orthorhombic InGaAl3As5 in #44 by PET-MAD-S 1.6 (machine-learned potential) -> unit cell volume (20 atoms) 478.5 Å³, volume per atom 23.93 Å³
trigonal ordered Si0.5Ge0.25Sn0.25 in #156 by OFR2 -> cell volume V 95.17 Å³, number of atoms in the cell 4
hexagonal NaHf3N4 in #194 by PBEsol -> unit cell volume (16 atoms) 195.0 Å³, volume per atom 12.19 Å³
tetragonal Al4AsS3 in #139 by r2SCAN -> cell volume V 277.0 Å³, number of formula units Z 2, volume per atom 17.31 Å³
Cr3Pt5 in P4/mmm by HSE06 -> volume of the unit cell (8 atoms) 119.5 Å³
Fe2Co2Ni3 in Cmmm by EAM (force field) -> cell volume V 158.1 Å³, number of formula units Z 2
B2 PdAl in Pm-3m by revPBE -> conventional cell volume 29.51 Å³, number of atoms in the cell 2, volume per atom 14.75 Å³
tetragonal zirconium diselenide in #137 by PBE -> cell volume 145.4 Å³, number of formula units Z 2
tetragonal Zr2RhNiCu2Al2 in #115 by PET-OMat-S (machine-learned potential) -> conventional cell volume (Z = 1) 121.3 Å³
SrO4 in P2/m by LDA -> volume of the unit cell (5 atoms) 68.80 Å³
orthorhombic scandium molybdate by r2SCAN -> volume of the unit cell 1235 Å³, number of formula units Z 4, volume per atom 18.16 Å³
trigonal LiCAF in #163 by PBE0 -> unit cell volume (18 atoms) 211.1 Å³
trigonal Sn2PtS6 in #162 by rVV10 -> unit cell volume (Z = 1) 202.9 Å³, volume per atom 22.54 Å³
monoclinic Ba2TcH7 in #8 by r2SCAN -> unit-cell volume 285.7 Å³, number of atoms in the cell 20
rhombohedral Ba2La2Cu13 in #166 by r2SCAN -> unit cell volume (hexagonal axes) 1118 Å³, number of formula units Z 3
Mg3MnTa2N6 in C2/m by r2SCAN -> unit cell volume (Z = 2) 252.7 Å³